First-principles data

1. Sc<sub>2</sub>Ba<sub>4</sub>NaB<sub>8</sub>O<sub>18</sub>Cl<sub>3</sub> (P4<sub>2</sub>nm): r2SCAN, for one domain at 0 K size of the longitudinal piezoelectric coefficient d along c 9.5 pC/N